[DFT (r2SCAN)] α-SrTa₂O₆: elastic stiffness C44 = 88.5 GPa, elastic stiffness C55 = 78.5 GPa, elastic stiffness C66 = 68.8 GPa
[hybrid DFT (HSE06)] BaCaAl₄O₈ in P3̄1m: theoretical band gap = 6.32 eV
[DFT (r2SCAN)] ZrPtCuAl in F4̄3m: elastic shear modulus = 30.2 GPa, Young's modulus of elasticity = 85.4 GPa, Poisson's ratio (μ) = 0.41, density = 9.84 g/cm3, K = 167 GPa, universal elastic anisotropy (AU) = 0.42
[DFT (PBEsol)] NbTi₂MoB₄ in Amm2: θD from elastic constants = 851.3 K
[DFT (r2SCAN)] Zr₃Ir₂PdZnIn₂ in Amm2: elastic stiffness C11 = 149 GPa, elastic stiffness C12 = 127 GPa, elastic stiffness C13 = 132 GPa, elastic stiffness C22 = 229 GPa, elastic stiffness C23 = 115 GPa, elastic stiffness C33 = 237 GPa
[r²SCAN with HSE06 band edges] In3GaP4 in P-43m, Mg on Ga's site: transition level ε(-/0) measured from the VBM = 0.05 eV, transition level ε(-/0) measured down from the CBM = 1.52 eV
[DFT (r2SCAN)] MgCdHg₂S₄ in P3m1: theoretical band gap = 0.50 eV
[hybrid DFT (HSE06)] In in place of Ge or Si at the interface of Si0.5Ge0.5 on Ge(001), 1.55×10¹⁴ per cm² (remark: the alloy is an ordered stand-in): interface segregation energy E_seg with respect to bulk Ge = 0.02 eV, interfacial segregation energy relative to bulk Si₀.₅Ge₀.₅ = -0.22 eV, dopant energy difference (Si₀.₅Ge₀.₅ interior minus Ge interior) = 0.24 eV
[DFT (r2SCAN)] Al2TeO6 in P42/mnm, (101) surface: surface formation energy = 1.52 J/m^2
[r²SCAN+rVV10] La₈GeAs₃Te₄ in R3̄m: centroid of the occupied Ge 4p PDOS (EF = 0) = -1.42 eV, arsenic 4s occupation number per atom = 1.5, centroid of the occupied As 4s PDOS (EF = 0) = -10.53 eV, arsenic 4p occupation number per atom = 3.8, centroid of the occupied As 4p PDOS (EF = 0) = -2.54 eV, tellurium 5s occupation number per atom = 1.6
[DFT (r2SCAN)] ZnP2S6 in C2/c: VB1–VB2 splitting = 0.17 eV
[DFT (r2SCAN)] Dy₃InC in Pm3̄m: V/N = 23.6 Å³/atom
[r²SCAN+rVV10 and r²SCAN] RbSmSe₂ in R3̄m: strongest infrared line wavenumber = 123 cm^-1, IIR of the strongest band = 649 km/mol, total infrared absorption intensity = 793 km/mol, ωLO,max = 200 cm^-1
[DFT (PBEsol)] AgCd2GaS4 in Pmn21, -3.6% uniaxial strain along [001]: directionally averaged hole effective mass (harmonic mean) = 0.392 m₀, energy difference ΔE with respect to the unstrained lattice = 7.194 meV/atom, uniaxial normal stress (compression negative) = -2.603 GPa
[DFT (r2SCAN)] ErMn2Si2 in I4/mmm, (001) surface, ending in Er over Si and, on the other side, ending in Si over 2 Mn: γ_avg = 1.99 J/m^2, mean tensile surface stress averaged over in-plane directions = -0.2 N/m
[r²SCAN+rVV10] SrCaMgAsP in Cmc2₁, at 600 K: frequency at 50% cumulative lattice thermal conductivity = 51 cm^-1, frequency at 90% cumulative lattice thermal conductivity = 140 cm^-1
[HISS] Ir₃Ni in P4/mmm, (110) facet, 7.6 Å film: electronic density of states near the Fermi level (within about 0.2 eV) = 0.974 states/eV per atom
[r²SCAN+rVV10] CaYBiSe₄ in P2/m, at 600 K: lattice thermal conductivity along the a axis = 1.6 W/(m K), κ_lat (b axis) = 2.2 W/(m K), lattice thermal conductivity along the c axis = 1.3 W/(m K)
[PET-MAD-S 1.6 (machine-learned potential)] HgGa₂SnAs₄ in I4̄2m: lowest optical-branch frequency at the BZ center (negative for an imaginary mode) = 48.48 cm^-1, average lattice thermal conductivity at 300 K = 5.911 W/(m K), κL perpendicular to c at 300 K = 6.339 W/(m K), c-axis component of the lattice thermal conductivity tensor at 300 K = 5.056 W/(m K), direction-averaged lattice contribution to the thermal conductivity at 300 K with every element isotopically pure = 5.971 W/(m K)
[a test of r²SCAN+U's magnetic order (no splitting calculated)] Cu₂SiO₄ in I4̄2m (remark: not an altermagnet): mean altermagnetic spin-splitting energy calculated with the HSE06 hybrid functional = 0.000 eV
[r²SCAN0] KPb₂Cl₅ in P2₁/c, on the r2SCAN+rVV10 structure (remark: it relaxed far from the starting structure): theoretical min. direct gap = 5.72 eV [measured: band gap 4.79 eV (monoclinic)]
[DFT (r2SCAN)] Li2PbGeS3Se in Cm: ΔHf = -0.94 eV per atom
[DFT (r2SCAN)] CaMg₃Zn in P2₁/m: absorption cross section per unit volume of a small sphere in water from 400 to 700 nm = 16 μm²/μm³, absorption cross section per unit volume of a small sphere in water from 700 to 1350 nm = 3.3 μm²/μm³
[r²SCAN with HSE06 band edges] Mg₄ZnO₅ in C2/m, O self-interstitial (Oᵢ): transition level ε(2-/0) measured from the VBM = 4.27 eV, transition level ε(2-/0) measured down from the CBM = 1.13 eV
[r²SCAN shifted to the HSE06 gap] KAuH₂F₈ in C2/m: photon energy hν at the 1 per micron onset of direct absorption = 4.67 eV, theoretical absorption threshold measured from the band-gap energy = 0.30 eV, photon energy hν at the 10 per micron onset of direct absorption = 4.83 eV, absorption coefficient at 589 nm from direct transitions = 0.00 per μm, η_max of an ideal 0.5 μm thick solar cell (direct transitions only) = 0.0 %
[DFT (r2SCAN)] Hf₆FeCo in Amm2: max. atomic-sphere spin moment ms = 1.59 μB
[AM05] NaLaNiCuAs₂ in P3m1, 1 + 1 superlattice: ΔHf = -0.64 eV per atom
[DFT (r2SCAN)] YRh₄In in F4̄3m: unscreened free-carrier plasma energy ħω_p = 3.71 eV, lowest-energy plasmon = 10.09 eV, plasmonic quality factor −ε1/ε2 at 633 nm = 0.49, solar absorptance of an opaque sample = 32 %, visible light transmittance of a 10 nm film = 17 %, mean interband ε″ (800–2500 nm) = 57
[DFT (r2SCAN)] Sc2Ni5As3 in Cmc21: density of states at the Fermi level = 0.57 per eV per atom
[hybrid DFT (HSE06)] C8H6Cu2I2N2 in P21/c: theoretical band gap = 1.79 eV
[r²SCAN+rVV10] AlTe in P6₃/mmc, at 300 K: median group velocity of heat-carrying phonons along the direction of highest thermal conductivity = 1.6 km/s, median relaxation time of heat-carrying phonons along the highest-κ direction = 48 ps
[PBEsol+DMFT at 600 K, paramagnetic] ZnVN₂ in Pna2₁, double counting: following, bands: pbesol, kelvin: 600: DMFT gap in the paramagnetic phase = 0.0 eV, DMFT mass enhancement 1/Z = 1.90, Sommerfeld constant per formula unit calculated within DMFT = 26.6 mJ/(mol K²), maximum persistent local moment μ_loc (one Cartesian component, paramagnetic DMFT) = 0.70 μB, maximum DMFT instantaneous local moment √⟨m_z²⟩ = 1.71 μB